With r²SCAN with spin–orbit coupling, we obtain for Mg$_8$Sn$_3$Ge (space group Pm$\bar{3}$m) a r2SCAN gap with the coupling of 0.22 eV.
Calculations on Ni$_2$GeF$_8$ (space group C2/m) with r²SCAN+U yield an energy above hull of 74 meV/atom and a density of 4.64 g/cm³.